When Ni5O8 (R-3m) is calculated with r2SCAN+U, the isochoric heat capacity (50 K) is 16 J/(mol K), the isochoric heat capacity (100 K) is 60 J/(mol K), the isochoric heat capacity (200 K) is 159 J/(mol K), the isochoric heat capacity (298 K) is 224 J/(mol K), the isochoric heat capacity (600 K) is 294 J/(mol K) and the isochoric heat capacity (1000 K) is 312 J/(mol K).
When Pd12Pt5Ag (C2/m) is calculated with DFT-r2SCAN, the energy above hull is 15 meV/atom, the cohesive energy is 4.49 eV/atom, the states at Fermi level is 1.26 per eV per atom, the unenhanced Sommerfeld coefficient is 53.6 mJ/(mol K²), the density is 14.38 g/cm³ and the formation energy with spin-orbit coupling is -0.026 eV/atom.